[DFT (PBEsol)] Li8Se3S (Pm-3m): mean electronic dielectric constant ε∞ = 4.317, lattice thermal conductivity at room temperature, averaged over x, y and z = 7.088 W m⁻¹ K⁻¹, directionally averaged lattice thermal conductivity at room temperature without isotope scattering = 7.463 W m⁻¹ K⁻¹, long-wavelength index of refraction (isotropic average) = 2.078, birefringence (ne − no) = 0.000
[r2SCAN+rVV10] RbPb (I4_1/acd, tetragonal), spin polarisation off: modulus of rigidity = 7.8 GPa, modulus of elasticity = 19.5 GPa